Calculated properties

AgAsSe₂ (space group No. 166) by vdW-DF3-opt2 -> volume of the conventional unit cell (hexagonal axes) 255.6 Å³, number of atoms in the cell 12, volume per atom 21.30 Å³